Simulation summary

RbCdSbBr2Cl4 (C2) / r²SCAN / bulk modulus 14 GPa
Mo$_2$O$_8$Zr (C2/m), electron transport / PBEsol on HSE06 bands with spin–orbit coupling / drift mobility at 300 K 20 cm²/(V s) / weighted mobility at 300 K 28 cm²/(V s) / diffusion coefficient at 300 K 0.52 cm²/s / momentum relaxation time at 300 K 12 fs / acoustic branches share of resistance to nearest 5 percent 15 / conductivity mass at 300 K 1.0 m_e
F$_2$FeO$_2$Sb (C2/c) / r²SCAN / Neel temperature 234 K / slowest magnon speed 8.0 km/s
C$_3$Sc$_4$ (I$\bar{4}$3d), electron transport / r2SCAN with spin–orbit coupling (remark: The undoped crystal's own electrons and holes change the coefficient by 10 μV/K or more up to 10¹⁸ per cm³ at 600 K and up to 10¹⁹ at 900 K, and the second set's often at heavier doping and lower temperature too. Those values, of which some even have their sign reversed, hang on the gap, and on giving electrons and holes the same relaxation time. r2SCAN usually makes a gap too narrow. HSE06 gives these bands a gap of 1.01 eV) / Seebeck coefficient at 600 K (doping 1e+18 per cm³) -478 μV/K / Seebeck coefficient at 600 K (doping 1e+19 per cm³) -430 μV/K / Seebeck coefficient at 600 K (doping 1e+20 per cm³) -249 μV/K / Seebeck coefficient at 600 K (doping 1e+21 per cm³) -131 μV/K